Calculated properties

Q: What does r2SCANh give for NaMnAs (space group P4/nmm)?
A: The cell volume V is 125.8 Å³, the number of formula units Z is 2 and the volume per atom is 20.96 Å³.

Q: What does r2SCAN+rVV10 give for HoCu4Al8 (space group I4/mmm)?
A: The unit cell volume (Z = 2) is 384.8 Å³.

Task: estimate the DFT (r2SCAN) result for GdMg2Au (space group Cmcm).
Answer: unit cell volume (16 atoms) 369.1 Å³ and volume per atom 23.07 Å³

Q: What does r2SCAN+D3(BJ) give for C14H22CuN4 (space group P-1)?
A: The cell volume V is 663.9 Å³, the number of formula units Z is 2 and the volume per atom is 8.096 Å³.

Task: estimate the MACE-MPA-0 (machine-learned potential) result for TlPbI3 (space group Cmcm).
Answer: volume of the conventional unit cell (Z = 4) 875.9 Å³ and volume per atom 43.79 Å³

Q: What does DFT (PBE) give for Ga3InN4 (space group P3m1)?
A: The conventional cell volume (8 atoms) is 103.7 Å³.

Q: What does PET-OMat-S (machine-learned potential) give for Ca4Zn4SiGe3 (space group Imm2)?
A: The volume of the conventional unit cell (24 atoms) is 518.5 Å³ and the volume per atom is 21.61 Å³.

Q: What does r2SCAN+rVV10 give for BiInTe (space group Pnma)?
A: The cell volume (12 atoms) is 420.0 Å³ and the volume per atom is 35.00 Å³.

Task: estimate the PET-OMat-S (machine-learned potential) result for zinc-blende indium(III) antimonide.
Answer: cell volume V 291.9 Å³ and number of formula units Z 4

Q: What does rVV10 give for 1T-platinum(IV) sulfide (space group P-3m1)?
A: The unit cell volume (3 atoms) is 57.30 Å³.

Task: estimate the r2SCAN+U result for Na2FePdO4 (space group P2/m).
Answer: unit-cell volume (Z = 1) 87.84 Å³

Q: What does MACE-MPA-0 (machine-learned potential) give for In2MnHgF6 (space group Fm-3m)?
A: The cell volume (Z = 4) is 717.4 Å³.

Q: What does DFT (PBEsol) give for indium monobismuthide (space group P4/nmm)?
A: The cell volume (4 atoms) is 116.8 Å³ and the volume per atom is 29.20 Å³.

Task: estimate the DFT (r2SCAN) result for Li3P3O3N4 (space group P-6).
Answer: unit cell volume 133.5 Å³ and number of formula units Z 1

Task: estimate the DFT-LDA result for CsRb2KH4 (space group Cmmm).
Answer: unit cell volume 386.9 Å³ and number of atoms in the cell 16

Task: estimate the DFT (PBEsol) result for Ba3SrZr2S4Te4 (space group Amm2).
Answer: unit cell volume (28 atoms) 839.8 Å³

Task: estimate the DFT-LDA result for Cu2In2SnSb (space group R3m).
Answer: unit cell volume (hexagonal axes, 18 atoms) 374.0 Å³

Q: What does DFT (r2SCAN) give for Sr4PNI2 (space group P2/m)?
A: The volume of the conventional unit cell (Z = 1) is 247.8 Å³.

Q: What does hybrid DFT (HSE06) give for AuAg3 (space group Fmmm)?
A: The volume of the conventional unit cell (Z = 4) is 282.1 Å³ and the volume per atom is 17.63 Å³.

Q: What does DFT-LDA give for Ca5PdCu4 (space group P4/mmm)?
A: The unit-cell volume is 202.0 Å³ and the number of formula units Z is 1.

Q: What does hybrid DFT (HSE06) give for BaIn2As2 (space group P63/mmc)?
A: The unit cell volume (Z = 2) is 302.8 Å³.

Task: estimate the SevenNet-0 (machine-learned potential) result for MnAuAl4 (space group I422) (remark: doubtful: it relaxed to a cell whose proportions differ from the given one's by over 8%).
Answer: unit cell volume (Z = 2) 192.9 Å³

Task: estimate the WC result for Ca4PCl5 (space group C2/m).
Answer: unit cell volume 540.7 Å³ and number of formula units Z 2

Task: estimate the rVV10 result for SbSI (space group C2/m).
Answer: unit cell volume 373.9 Å³ and number of formula units Z 4